At the DFT-HSE06 level, Tm2O3 (Ia-3) (remark: 4f levels left out) shows a theoretical energy band gap of 5.63 eV. Experimentally, it has a band gap of 5.4 eV.
According to r²SCAN with spin–orbit coupling, HfFe4Zn (F-43m) has an orbital moment of Hf for a-axis magnetisation of -0.043 Bohr magnetons and an orbital moment of Fe for a-axis magnetisation of 0.050 Bohr magnetons.
According to r²SCAN+U, BaNi3FeO8 (C2/m) has a convex hull distance ΔE_hull of 59 meV atom⁻¹ and a ρ of 4.58 g/cm^3.
According to DFT-r2SCAN, NbP2S8 (P-4n2) (remark: signs depend on the cell's orientation) has a r51 (electronic contribution) of 0.34 pm/V and a r13 (electronic contribution) of 0.24 pm/V.
At the r²SCAN+rVV10 level, Ba2USe2S2 (I4/mmm) shows a U–S nearest-neighbor distance of 2.60 Å, a U–Se nearest-neighbor distance of 2.81 Å and a Ba–Se nearest-neighbor distance of 3.17 Å.
At the DFT-r2SCAN level, Sc4Ir2Ag (R-3m) shows a CIELAB lightness L* of 74, a CIELAB a* of 0.00, a colour coordinate b* of 7 and a metric chroma C*ab of 7.
At the DFT-r2SCAN level, LiBa4CuO4(CO3)2 (I-42m) shows a bulk modulus B0 of 77 GPa.
According to DFT-r2SCAN, Ti2CuAu (P4/nmm) has an E_f of -0.29 eV/atom.
According to DFT-r2SCAN, Hf2ON2 (P1) has an E_f of -2.40 eV/atom.
At the HSE06 with spin–orbit coupling level, mobile holes (h⁺) in SrTiSi2O7 (Cmcm) shows a thermopower S with 1e+18 carriers/cm³ at 900 K of 750 μV K⁻¹, a thermopower S with 1e+19 carriers/cm³ at 900 K of 552 μV K⁻¹, a thermopower S with 1e+20 carriers/cm³ at 900 K of 353 μV K⁻¹ and a thermopower S with 1e+21 carriers/cm³ at 900 K of 157 μV K⁻¹.
According to DFT-r2SCAN, Ba5Ga6H2 (P-3c1) has a principal EFG component Vzz at the Ga site of -4.51 ×10²¹ V/m², an electric field gradient asymmetry η at the gallium nucleus of 0.21, an absolute value of eQV_zz/h at the gallium nucleus of 18.6 MHz, a highest Ga NQR frequency of 9.38 MHz, a principal EFG component Vzz at the H site of -0.053 ×10²¹ V/m² and an electric field gradient asymmetry η at the hydrogen nucleus of 0.00.
According to DFT-r2SCAN, MnCu5 (Cmmm) has a bare Drude plasma energy of 7.24 eV, a minimum unscreened plasma energy over polarizations of 6.92 eV, a position of the lowest plasmon resonance of 10.80 eV, a localized surface plasmon resonance quality factor −ε1/ε2 at 633 nm of 0.48, a solar absorptance αs (opaque) of 30 % and a luminous transmittance of a 10 nm thick film of 32 %.
According to DFT-r2SCAN, K2Li2HfS4 (C2/m) (remark: doubtful) has a hole conductivity effective mass (directional harmonic mean) of 0.769 m₀.
According to DFT-r2SCAN, the Mössbauer hyperfine parameters of 193Ir in Zr3IrPdAuZn3 (P-6) has a δIS (Ir, rel. to Ir metal) of 2.08 mm/s.
According to r²SCAN+rVV10, Na3Dy2AcTe6 (C2/m) has an E_f of -1.58 eV/atom.
At the r²SCAN+D4 level, C12H12S4 (C2/m) (under an applied pressure of 4.5 GPa) shows a theoretical energy band gap of 1.86 eV.
According to DFT-r2SCAN, Mg4Ir7Si6 (Im-3m) has a bulk modulus B0 of 189 GPa.
According to r²SCAN+U and HSE06, Bi6FeNb3O18 (P1) (remark: signs depend on the cell's orientation) has a piezoelectric coefficient d11 of 1.0 pC/N, a piezoelectric coefficient d12 of -4.0 pC/N, a piezoelectric coefficient d13 of 9.4 pC/N, a piezoelectric coefficient d14 of -7.5 pC/N, a piezoelectric coefficient d15 of -5.9 pC/N and a piezoelectric coefficient d16 of -92.5 pC/N.
According to r²SCAN shifted to the HSE06 gap, Cs2B4O5(OH)4·H2O (P-1) has a RI at 589 nm (vibration direction 49° from a) of 1.53, a refractive index (589 nm, 30° from c) of 1.54 and a RI at 589 nm (vibration direction 47° from a) of 1.57.
According to DFT-r2SCAN, a (100) slab of CaBe2Ge2-type YIr2Si2 (YIr2Si2-terminated, with YIr2Si2 beneath) has a displacement of surface yttrium atoms away from the middle of the slab of -0.19 Å and a displacement of surface silicon atoms away from the middle of the slab of 0.06 Å.
According to r²SCAN+rVV10, CaEuI4 (P2/m) has an E_f of -1.84 eV/atom.
At the r²SCAN+rVV10 level, a TiS2(0001) (P-3m1)/MnPS3(001) (C2/m) junction shows an ideal work of separation (W_sep) of 0.315 J/m2, a shortest distance across the interface of 3.63 Å and an interfacial dipole of 0.248 eV.
At the r²SCAN+rVV10 level, Ca2FeCoB2 (P-4m2) shows an average QTAIM charge of Fe of 0.02 e, an average QTAIM charge of Co of -0.23 e and an average QTAIM charge of B of -0.88 e.
At the DFT-r2SCAN level, Hf2RhIr (Pmmn) shows a CIELAB lightness L* of 73, a CIELAB a* of 3, a colour coordinate b* of 5 and a metric chroma C*ab of 6.